First-principles data

Ca-Cu compound Ca2Cu (No. 139) / r2SCAN / bulk resistivity × MFP, c direction: 13.41 10⁻¹⁶ Ω m²
Ti-Hf-Au compound TiHfAu (No. 164) / r2SCAN / bulk resistivity × MFP, c direction: 13.89 10⁻¹⁶ Ω m²